{"compound": "Fe₈Ge₃O₁₆", "space_group": "No. 1", "method": "r²SCAN+U", "unit cell volume (Z = 1) [Å³]": 293.2}
{"compound": "SiGe₃", "space_group": "No. 186", "method": "PET-OMat-S (machine-learned potential)", "unit cell volume [Å³]": 183.0, "number of formula units Z": 2, "volume per atom [Å³]": 22.88}
{"compound": "BaRh₂Zn", "space_group": "No. 166", "method": "r²SCAN", "cell volume (hexagonal axes, 12 atoms) [Å³]": 282.2}
{"compound": "GaSe (gallium selenide)", "space_group": "No. 225", "method": "LDA", "conventional cell volume [Å³]": 156.9, "number of atoms in the cell": 8}
{"compound": "RaCd₂As₂", "space_group": "No. 164", "method": "HISS", "cell volume V [Å³]": 142.6, "number of formula units Z": 1}
{"compound": "Re₃Pt", "space_group": "No. 221", "method": "PBEsol", "conventional cell volume (4 atoms) [Å³]": 58.05, "volume per atom [Å³]": 14.51}
{"compound": "CdZn₄S₅", "space_group": "No. 160", "method": "PBEsol", "cell volume (hexagonal axes) [Å³]": 608.4, "number of formula units Z": 3}
{"compound": "AlLa₂", "space_group": "No. 15", "method": "PBEsol", "unit cell volume [Å³]": 333.1, "number of atoms in the cell": 12, "volume per atom [Å³]": 27.75}
{"compound": "Sr2AuO2I", "space_group": "R-3m", "method": "PBEsol", "volume of the unit cell (hexagonal axes, 18 atoms) [Å³]": 436.4}
{"compound": "Pb₂Cu(PO₄)₂", "space_group": "No. 2", "method": "r²SCAN+U", "unit cell volume (Z = 1) [Å³]": 192.7}
{"compound": "Mn3Ge2Sb", "space_group": "Cmcm", "method": "r²SCAN", "unit-cell volume (24 atoms) [Å³]": 430.3}
{"compound": "GdNbO₄ (gadolinium niobate)", "space_group": "No. 13", "method": "r²SCAN", "conventional cell volume [Å³]": 151.1, "number of atoms in the cell": 12}
{"compound": "LaTiGe", "space_group": "P4/nmm", "method": "r²SCAN", "cell volume V (Z = 2) [Å³]": 143.2}
{"compound": "Ca₂BiTaO₆", "space_group": "No. 87", "method": "LDA", "volume of the unit cell (20 atoms) [Å³]": 272.3}
{"compound": "Ca4NiZn", "space_group": "C2/c", "method": "r²SCAN", "unit-cell volume [Å³]": 702.2, "number of atoms in the cell": 24}
{"compound": "KB₂C₄N", "space_group": "No. 1", "method": "r²SCAN+rVV10", "unit cell volume (Z = 4) [Å³]": 411.2, "volume per atom [Å³]": 12.85}